Formula	Symmetry	System	Theory	Hole conductivity effective mass (HSE06 bands) [m_e]
LiK5O2S	P4/mmm	-	a thermal average over PBEsol's bands (fitted to HSE06's, with spin-orbit coupling)	4.125
MgK2H4	I4/mmm	carriers: holes	a thermal average over PBEsol's bands (fitted to HSE06's)	1.769